DFT results

With DFT-LDA, we obtain for Ba1 O3 P1 (Fm-3m, No. 225) a unit-cell volume of 459.1 Å³ and a number of atoms in the cell of 40.
With DFT (PBEsol), we obtain for wolframite-type ScTaO4 (P2/c) a unit-cell volume of 138.2 Å³ and a number of atoms in the cell of 12.
Calculations on Cl2 Cs2 F4 Te1 (I4/mmm, No. 139) with optB88-vdW yield a unit-cell volume of 533.0 Å³ and a number of formula units Z of 2.
With r2SCAN meta-GGA, we obtain for Be1 Mn3 Ta2 (R-3m, No. 166) a unit-cell volume (hexagonal axes, 18 atoms) of 224.2 Å³ and a volume per atom of 12.45 Å³.
With PET-OMat-S (machine-learned potential), we obtain for Ir3 Ni1 Pt1 Si5 (P4mm, No. 99) a unit-cell volume (10 atoms) of 132.9 Å³.
With DFT (PBEsol), we obtain for Fe6In2SnPb3 (Imm2) (remark: not the ground state) a unit-cell volume of 434.9 Å³ and a number of formula units Z of 2.
With r2SCAN meta-GGA, we obtain for C3 Ta5 Ti1 (P3m1, No. 156) a unit-cell volume (9 atoms) of 123.1 Å³.
With MACE-MPA-0 (machine-learned potential), we obtain for Ca1 In9 Ir2 (P6/mmm, No. 191) a unit-cell volume of 294.5 Å³, a number of atoms in the cell of 12 and a volume per atom of 24.55 Å³.
With r2SCAN+rVV10, we obtain for Ir1 Li1 Sn1 Ti1 (F-43m, No. 216) a unit-cell volume of 245.0 Å³, a number of formula units Z of 4 and a volume per atom of 15.31 Å³.
With DFT-LDA, we obtain for Au1 V6 Zn1 (Pm-3, No. 200) (remark: doubtful) a unit-cell volume of 105.2 Å³ and a number of formula units Z of 1.
Calculations on cubic Laves phase GdPt2 with DFT (PBEsol) yield a unit-cell volume (24 atoms) of 441.8 Å³.
Calculations on Sn (Ia-3) with SevenNet-l3i5 (machine-learned potential) yield a unit-cell volume of 519.7 Å³ and a number of atoms in the cell of 16.